DFT results

Q: What does HSE06 hybrid DFT give for MgGa2Te4 (P-42m)?
A: The unit cell volume is 227.5 Å³ and the number of atoms in the cell is 7.

Q: What does DFT-LDA give for AgAuSc (I4mm)?
A: The volume of the unit cell (Z = 2) is 104.2 Å³.